Crystal & Space group & Theory & Remark & Energy of mixing from Mg2Pt2Ga and Mg2Au2Ga in the Immm structure [meV/atom] \\
\hline
Au3 Ga2 Mg4 Pt1 & C2 & r²SCAN+rVV10 & doubtful: it includes the strain energy of another functional's geometry & 0.097 \\